Calculated properties

According to DFT (r2SCAN), LiBO2 (P21/c) has a bulk modulus of 62 GPa.

At the r²SCAN+U shifted to the HSE06 gap level, Bi3Mn2O7 (P21) shows a refractive index at long wavelengths of 2.36, an electronic permittivity of 5.57, a refractive index at 589 nm of 2.51, a birefringence at long wavelengths of 0.103, a birefringence at 589 nm of 0.183 and an onset of direct absorption at 1 per μm of 2.72 eV.